{"formula": "PdAu2Sn3", "sg": "R-3c", "xc": "r2SCAN meta-GGA", "nearest-neighbour spacing d(Au–Au) [Å]": 2.78, "distance between the nearest palladium and tin atoms [Å]": 2.79}